Calculated properties

Formula & Space group & Case & Method & Remark & Result \\
\hline
GeSi3O8 & Pmmm & - & PBEsol & - & enthalpy of formation -2.50 eV per atom \\
Ti4CoZn3 & P4/mmm & - & r2SCAN & - & atomic volume 14.9 Å³ per atom \\
Ti2FeCu & P4/mmm & - & r2SCAN & - & magnetic moment on the titanium atom 0.66 μ_B; magnetic moment on the iron atom -1.79 μ_B; magnetic moment on the copper atom 0.09 μ_B \\
Be2PN3 & Cmc21 & N self-interstitial (N_i) & HSE06 & - & (3-/-) transition level above the valence band 5.62 eV; (3-/-) transition level below the conduction band 0.71 eV \\
Ag4ZrSe4 & I-42m & - & r2SCAN+rVV10 & has imaginary modes & most imaginary phonon frequency -11 cm-1; upper limit of the phonon spectrum 279 cm-1; frequency of the highest longitudinal optical (LO) mode at the Γ point 279 cm-1 \\
KRbNaBiF6 & F-43m & - & SevenNet-l3i5 (machine-learned potential) & - & enthalpy of formation -2.71 eV per atom \\
fresnoite-type Ba2VSi2O8 & - & - & r2SCAN+U & - & avg. spin mag. moment per V (own + induced) 1 μ_B \\
Re on Ga2AsP(001) & - & - & r2SCAN with HSE06 band edges & this method failed a lab check: a barrier's change between two contacts on one III–V crystal; this method failed a lab check: a barrier's change between two nitrides or other such compounds on Si or Ge & Schottky barrier to the conduction band 0.996 eV; Schottky barrier to the valence band 0.812 eV \\
AgInGa4Te8 & C2 & - & HSE06 + spin-orbit coupling & - & undoped conductivity σ divided by scattering time τ at 600 K 0.0020 ×10¹⁸ per Ω m s; undoped conductivity σ divided by scattering time τ at 900 K 0.048 ×10¹⁸ per Ω m s \\
tetragonal BaWO4 & - & - & rev-vdW-DF2 & - & elastic tensor component C33 83.5 GPa; elastic tensor component C44 28.2 GPa; elastic tensor component C66 36.3 GPa \\
YZr2In & P4/mmm & - & r2SCAN & - & magnetic moment per atom 0.00 Bohr magnetons per atom \\
LuV2O6 & P-1 & - & r2SCAN+U & - & magnetic moment per atom 0.00 Bohr magnetons per atom \\